First-principles data

AuPt [#166] / r2SCAN meta-GGA / energy above hull 30 meV/atom / cohesive energy 4.52 eV/atom / states at Fermi level 0.82 per eV per atom / unenhanced Sommerfeld coefficient 3.86 mJ/(mol K²) / density 19.94 g/cm³ / formation energy with spin-orbit coupling 0.022 eV/atom
GaPd2Pt8 [#12] / r2SCAN meta-GGA / energy above hull 14 meV/atom / cohesive energy 5.32 eV/atom / states at Fermi level 1.07 per eV per atom / unenhanced Sommerfeld coefficient 27.7 mJ/(mol K²) / density 18.44 g/cm³ / formation energy with spin-orbit coupling -0.170 eV/atom
GaMg3Sr2 [#166] / r2SCAN meta-GGA / energy above hull 60 meV/atom / cohesive energy 2.11 eV/atom / states at Fermi level 0.64 per eV per atom / unenhanced Sommerfeld coefficient 9.12 mJ/(mol K²) / density 3.08 g/cm³
ordered Pd2Sb0.5P0.5 [#36] / r2SCAN meta-GGA / energy above hull 13 meV/atom / cohesive energy 4.19 eV/atom / states at Fermi level 0.31 per eV per atom / unenhanced Sommerfeld coefficient 2.19 mJ/(mol K²) / density 9.83 g/cm³ / formation energy with spin-orbit coupling -0.463 eV/atom
SiY2Zn5 [#63] / r2SCAN meta-GGA / energy above hull 0.0 meV/atom / cohesive energy 3.05 eV/atom / states at Fermi level 0.37 per eV per atom / unenhanced Sommerfeld coefficient 6.88 mJ/(mol K²) / density 6.13 g/cm³
In2OSr6 [#225] / r2SCAN meta-GGA / energy above hull 53 meV/atom / cohesive energy 2.96 eV/atom / states at Fermi level 0.70 per eV per atom / unenhanced Sommerfeld coefficient 14.76 mJ/(mol K²) / density 4.24 g/cm³
AgRhSn4 [#140] / r2SCAN meta-GGA / energy above hull 75 meV/atom / cohesive energy 3.69 eV/atom / states at Fermi level 0.31 per eV per atom / unenhanced Sommerfeld coefficient 4.32 mJ/(mol K²) / density 8.74 g/cm³ / formation energy with spin-orbit coupling -0.124 eV/atom
Co4CuNiS8 [#216] / r2SCAN meta-GGA / energy above hull 2 meV/atom / cohesive energy 4.17 eV/atom / states at Fermi level 0.42 per eV per atom / unenhanced Sommerfeld coefficient 13.9 mJ/(mol K²) / density 4.93 g/cm³
HfAu8 [I4/mmm] / r2SCAN meta-GGA / energy above hull 64 meV/atom / cohesive energy 3.93 eV/atom / states at Fermi level 0.40 per eV per atom / unenhanced Sommerfeld coefficient 8.55 mJ/(mol K²) / density 18.08 g/cm³ / formation energy with spin-orbit coupling -0.186 eV/atom
V3Mn2Co [P4/mmm] / r2SCAN meta-GGA / energy above hull 60 meV/atom / cohesive energy 4.35 eV/atom / states at Fermi level 0.64 per eV per atom / unenhanced Sommerfeld coefficient 9.00 mJ/(mol K²) / density 7.08 g/cm³
Cs2CuPdO4 [Amm2] / r2SCAN+U / energy above hull 61 meV/atom / states at Fermi level 0.67 per eV per atom / unenhanced Sommerfeld coefficient 12.64 mJ/(mol K²) / density 4.50 g/cm³
C3Ga3Ta4V2 [#15] / r2SCAN meta-GGA / energy above hull 11 meV/atom / cohesive energy 6.62 eV/atom / states at Fermi level 0.48 per eV per atom / unenhanced Sommerfeld coefficient 13.7 mJ/(mol K²) / density 11.07 g/cm³ / formation energy with spin-orbit coupling -0.571 eV/atom